DFT results

* CsCrF3 (space group C2/c): r2SCAN+U+rVV10 cell volume V 371.2 Å³, number of formula units Z 4
* YCu3Al2 (space group Cmmm): r2SCAN cell volume (Z = 2) 188.0 Å³
* NaLaSn2O6 (space group I-42m): r2SCAN cell volume 257.8 Å³, number of atoms in the cell 20, volume per atom 12.89 Å³
* VPd3 (space group P63/mmc): HISS volume of the conventional unit cell 122.9 Å³, number of atoms in the cell 8, volume per atom 15.36 Å³
* LaRuSi3 (space group I4mm): r2SCAN unit cell volume (10 atoms) 181.0 Å³
* RhO(OH) (space group R3m): r2SCAN+D4 volume of the unit cell (hexagonal axes) 110.3 Å³, number of formula units Z 3, volume per atom 9.190 Å³
* TlGaF4 (space group I-4m2): r2SCAN volume of the unit cell 208.0 Å³, number of atoms in the cell 12
* InAuO (space group Cmme): SevenNet-l3i5 (machine-learned potential) (remark: doubtful: it relaxed to a cell whose proportions differ from the given one's by over 8%) cell volume V (12 atoms) 231.0 Å³